Calculated properties

compound, space group, method, Sommerfeld coefficient γ [mJ/(mol K²)]
Ir8Ni, I4/mmm, PBEsol+DMFT, 25.407
NiCuAg5Zn, Pmmm, PBEsol+DMFT, 11.496
LaRu2SiP, Fmm2, PBEsol+DMFT, 4.700
Ti6O, P-31m, PBEsol+DMFT, 13.524